DFT results

Pb2SnMg2Se5 (I4mm) by r2SCAN -> unit-cell volume (Z = 2) 523.1 Å³
PdTa2O7 (C2/c) by r2SCAN+rVV10 -> volume of the conventional unit cell 454.0 Å³, number of formula units Z 4
MgCd₄HgSe₆ (Cm) by r2SCAN -> unit cell volume 686.0 Å³, number of atoms in the cell 24
TaReS3Te (P3m1) by optB86b-vdW -> volume of the unit cell (6 atoms) 123.0 Å³
Cs₂CdSn (Cmcm) by r2SCAN -> unit cell volume 749.1 Å³, number of formula units Z 4
Pd2AgCu (Fm-3m) by PBEsol -> volume of the conventional unit cell (16 atoms) 230.3 Å³
Sr₃FeN₃ (P6₃/m) by r2SCAN -> cell volume 265.2 Å³, number of atoms in the cell 14
Mg3NbN3 (Cmcm) by r2SCAN -> cell volume V 367.4 Å³, number of formula units Z 4
half-Heusler VCoGe by PET-OMat-S (machine-learned potential) -> unit cell volume (12 atoms) 167.7 Å³
Cu₂₉Se₁₆ (P1) by r2SCAN -> unit cell volume 804.6 Å³, number of atoms in the cell 45, volume per atom 17.88 Å³
InBPSb (R3m) by r2SCAN -> unit cell volume (hexagonal axes) 263.1 Å³, number of atoms in the cell 12
FeGa₂Te₄ (P4̄2m) by HSE06 (remark: not the ground state) -> cell volume V 218.0 Å³, number of formula units Z 1, volume per atom 31.14 Å³